Calculated properties

Boltzmann equation in r2SCAN+rVV10, with Cs's mass set to 23 gives CsHoTe2 (space group R-3m) (temperature: 300, mass of: Cs, mass: 23.0) a relative coherence contribution to the lattice thermal conductivity at room temperature (BTE, r2SCAN, one element's mass changed) of 3.00 %, a relative weight of four-phonon processes in the scattering of heat-conducting phonons at room temperature after changing the mass of one atomic species (r2SCAN Boltzmann transport) of 10.0 %, a phonon mean free path at 50% cumulative lattice thermal conductivity at room temperature (BTE, r2SCAN, one element's mass changed) of 19.1 nm, a lattice thermal conductivity along the a axis at room temperature from the Boltzmann transport equation in r2SCAN with the atomic mass of one element changed of 3.12 W m-1 K-1, a b-direction κ_ph at room temperature from the Peierls–Boltzmann equation at the r²SCAN level, with one element assigned a different atomic mass of 3.12 W m-1 K-1 and a κ_L along c at room temperature (r2SCAN BTE, mass of one atomic species changed) of 2.18 W m-1 K-1. Boltzmann equation in r2SCAN+rVV10, with Ta's mass set to 50.9 gives sulvanite-type Cu3TaSe4 (temperature: 300, mass of: Ta, mass: 50.9) a relative coherence contribution to the lattice thermal conductivity at room temperature (BTE, r2SCAN, one element's mass changed) of 1.53 %, a relative weight of four-phonon processes in the scattering of heat-conducting phonons at room temperature after changing the mass of one atomic species (r2SCAN Boltzmann transport) of 11.9 %, a phonon mean free path at 50% cumulative lattice thermal conductivity at room temperature (BTE, r2SCAN, one element's mass changed) of 78.0 nm, a lattice thermal conductivity along the a axis at room temperature from the Boltzmann transport equation in r2SCAN with the atomic mass of one element changed of 5.76 W m-1 K-1, a b-direction κ_ph at room temperature from the Peierls–Boltzmann equation at the r²SCAN level, with one element assigned a different atomic mass of 5.76 W m-1 K-1 and a κ_L along c at room temperature (r2SCAN BTE, mass of one atomic species changed) of 5.76 W m-1 K-1.